First-principles data

Crystal, Symmetry, expt., Method, Result
RuCu2Al, F-43m, -, DFT-PBEsol, density 8.506 g/cm³; mean distance to the nearest neighbour 2.529 Å; lattice constant a 5.841 Å; mean distance from the Ru site to its 8 nearest neighbours 2.529 Å
NiF4, C2/m, -, DFT-r2SCAN, density 3.95 g/cm³; energy above competing phases 27 meV/atom; cohesive energy 3.18 eV/atom; states at Fermi level 0.25 per eV per atom
B2S2O9, C2, -, r²SCAN+D4, density 2.77 g/cm³; energy above competing phases -57 meV/atom
MnNiAsP, P3m1, -, DFT-r2SCAN, density 6.47 g/cm³; energy above competing phases 78 meV/atom; cohesive energy 3.94 eV/atom; states at Fermi level 0.43 per eV per atom
LuCuSi, P-6m2, -, DFT-r2SCAN, density 8.57 g/cm³; energy above competing phases 30 meV/atom; cohesive energy 4.95 eV/atom; states at Fermi level 0.41 per eV per atom
CaAlIrO5, C2/c, -, DFT-r2SCAN, density 5.86 g/cm³; energy above competing phases 34 meV/atom; cohesive energy 5.61 eV/atom
Li3Ni2MnO6, C2, -, r²SCAN+U, density 4.79 g/cm³; energy above competing phases 28 meV/atom
ICl, Aem2, "ICl (P21/c): density = 3.86 g/cm³ (293 K, approximate)", r²SCAN+rVV10, density 4.02 g/cm³; energy above competing phases 43 meV/atom; cohesive energy 1.59 eV/atom
Li2CaSi3, P6/mmm, -, DFT-PBEsol, density 2.38 g/cm³; states at Fermi level 0.25 per eV per atom
NaB6, Pm-3m, "NaB6 (phase not stated): density = 2.12 g/cm³ (300 K, pycnometric)", r²SCAN+rVV10, density 2.05 g/cm³; cohesive energy 5.61 eV/atom; states at Fermi level 0.15 per eV per atom
LiBeB, Pnma, -, DFT-r2SCAN, density 1.40 g/cm³; energy above competing phases 25 meV/atom; cohesive energy 3.99 eV/atom; states at Fermi level 0.11 per eV per atom
MoO3, P31c, "MoO3 (orthorhombic, Pnma): density = 4.69 g/cm³, cohesive energy = 2136 kJ/mol (atomization energy at 0 K)", r²SCAN+rVV10, density 3.74 g/cm³; cohesive energy 5.69 eV/atom
GdPd8Bi, P4/m, -, DFT-r2SCAN, density 11.97 g/cm³; energy above competing phases 34 meV/atom; cohesive energy 4.33 eV/atom; states at Fermi level 0.44 per eV per atom
WAsOF7, P1, -, r²SCAN+D4, density 4.55 g/cm³; energy above competing phases 18 meV/atom
Gd2Ir11B7, Pm, -, DFT-r2SCAN, density 16.23 g/cm³; cohesive energy 6.95 eV/atom; states at Fermi level 0.27 per eV per atom
Np2Zr3Si4, P21, -, DFT-r2SCAN, density 7.76 g/cm³; energy above competing phases 109 meV/atom; cohesive energy 5.65 eV/atom; states at Fermi level 0.65 per eV per atom